Calculated properties

## K$_{2}$O$_{2}$Pd (space group Immm)
CHGNet 0.3.0 (machine-learned potential) results
unit cell volume: 169.7 Å³
number of atoms in the cell: 10
volume per atom: 16.97 Å³

## AgCu$_{3}$ (space group P6$_{3}$/mmc)
MACE-MPA-0 (machine-learned potential) results
unit cell volume (8 atoms): 108.7 Å³
volume per atom: 13.58 Å³

## Cd$_{4}$OS$_{3}$ (space group Pmn2$_{1}$)
r2SCAN+rVV10 results
unit cell volume (16 atoms): 358.6 Å³

## Hg$_{3}$Pb$_{3}$Y$_{2}$ (space group Pmmm)
DFT-r2SCAN results
unit cell volume: 206.5 Å³
number of atoms in the cell: 8

## ordered Mg$_{0.25}$Cd$_{0.25}$Hg$_{0.5}$S (space group Pm)
PET-MAD-S 1.6 (machine-learned potential) results
unit cell volume (8 atoms): 200.6 Å³
volume per atom: 25.08 Å³

## CuHfP$_{2}$ (space group P4/nmm)
MS-B86bl results
unit cell volume (8 atoms): 117.2 Å³
volume per atom: 14.64 Å³

## MgAgAs-type GePtTi
PET-OMAD-S (machine-learned potential) results
unit cell volume: 207.2 Å³
number of formula units Z: 4
volume per atom: 17.27 Å³

## GaInTe$_{2}$ (space group P4/mmm)
DFT-PBEsol results
unit cell volume: 108.2 Å³
number of formula units Z: 1
volume per atom: 27.05 Å³